DFT results

We ran r²SCANh on hcp cobalt metal (P63/mmc) and found that its unit cell volume (2 atoms) is 21.24 Å³.